Calculated properties

- hexagonal magnesium gallium oxide Mg2Ga2O5 in P63/mmc: DFT (PBEsol) ΔHf -2.26 eV/atom
- CsRb(NH2)2 in Pm: r2SCAN+rVV10 convex hull distance ΔE_hull 7 meV/atom, atomization energy per atom 3.00 eV/atom, ρ 3.27 g/cm³
- orthorhombic indium aluminum arsenide InAl2As3 in Imm2, -3.6% biaxial strain in the (001) plane: GFN1-xTB (tight binding) lowest q = 0 optical phonon frequency ν_opt (minus sign if imaginary) -36.89 cm-1
- hexagonal intermetallic HfZrPd4Al2 in P-6m2: r2SCAN meta-GGA N_5d(EF) of Hf in states/(eV·Hf atom) 0.96, N_4d(EF) of Zr in states/(eV·Zr atom) 1.10, N_4d(EF) of Pd in states/(eV·Pd atom) 0.16, N_3p(EF) of Al in states/(eV·Al atom) 0.81